Computed values

Q: What does r2SCAN+rVV10 give for Bi<sub>2</sub>CdGeS<sub>6</sub> (Pmn2<sub>1</sub>)?
A: The bulk modulus K is 32 GPa.

Q: What does r2SCAN+rVV10 give for MgIn<sub>2</sub>SnAs<sub>4</sub> (I-42m)?
A: The bulk modulus K is 58 GPa.

Q: What does rVV10 give for ReMo<sub>2</sub>S<sub>5</sub>Te (Cm)?
A: The bulk modulus K is 49 GPa.

Q: What does r²SCAN give for CaLaRh<sub>2</sub>As<sub>2</sub> (Imm2)?
A: The bulk modulus K is 103 GPa.

Q: What does r²SCAN give for L12 ZrIr<sub>3</sub>?
A: The bulk modulus K is 290 GPa.

Q: What does MACE-MPA-0 (machine-learned potential) give for TiMo<sub>3</sub>W<sub>2</sub>PtAl (Pm)?
A: The bulk modulus K is 258 GPa.

Task: estimate the PET-MAD-S 1.6 (machine-learned potential) result for ordered ZnSi<sub>0.25</sub>Ge<sub>0.75</sub>N<sub>2</sub> (P1).
Answer: bulk modulus K 185 GPa

Q: What does r²SCAN give for CaCo<sub>2</sub>Si<sub>2</sub>N (I4/mmm)?
A: The bulk modulus K is 154 GPa.

Q: What does r²SCAN give for Zr<sub>2</sub>FePtSb<sub>2</sub> (I-42d)?
A: The bulk modulus K is 146 GPa.

Task: estimate the r²SCAN result for TaMo<sub>3</sub>W<sub>2</sub>Al<sub>2</sub> (I4mm).
Answer: bulk modulus K 220 GPa

Q: What does r2SCAN+rVV10 give for Cu<sub>3</sub>HfTe<sub>4</sub> (P-43m)?
A: The bulk modulus K is 37 GPa.

Task: estimate the r²SCAN result for V<sub>4</sub>Cr<sub>3</sub>Ni (Pmmm).
Answer: bulk modulus K 146 GPa

Task: estimate the r²SCAN result for GdAu<sub>2</sub>Pb (Fm-3m).
Answer: bulk modulus K 88 GPa

Q: What does r2SCAN+rVV10 give for In<sub>2</sub>GaSb<sub>3</sub> (I-4m2)?
A: The bulk modulus K is 49 GPa.

Task: estimate the r2SCAN+rVV10 result for Ba<sub>2</sub>GeAsN (P2<sub>1</sub>/m).
Answer: bulk modulus K 46 GPa

Task: estimate the r²SCAN result for Y<sub>2</sub>NiRu<sub>3</sub> (R-3m).
Answer: bulk modulus K 166 GPa

Q: What does r2SCAN+rVV10 give for AgS<sub>2</sub>O<sub>6</sub>F<sub>2</sub> (P-1)?
A: The bulk modulus K is 20 GPa.

Task: estimate the r²SCAN result for Y6Al2O (Fm-3m).
Answer: bulk modulus K 65 GPa

Task: estimate the SevenNet-0 (machine-learned potential) result for K<sub>2</sub>PdS<sub>2</sub> (Cmc2<sub>1</sub>).
Answer: bulk modulus K 33 GPa

Q: What does MACE-MPA-0 (machine-learned potential) give for Cd<sub>4</sub>Zn<sub>2</sub>S<sub>3</sub>Se<sub>3</sub> (P3m1)?
A: The bulk modulus K is 48 GPa.

Q: What does GGA-PBEsol give for La<sub>3</sub>YSe<sub>6</sub> (P3m1)?
A: The bulk modulus K is 54 GPa.

Q: What does r²SCAN give for Ti<sub>2</sub>CrAu (P4/mmm)?
A: The bulk modulus K is 138 GPa.

Task: estimate the r²SCAN result for Sc<sub>6</sub>AsS<sub>5</sub> (C2/m).
Answer: bulk modulus K 103 GPa

Task: estimate the r²SCAN result for LaIr5Si2 (Immm).
Answer: bulk modulus K 229 GPa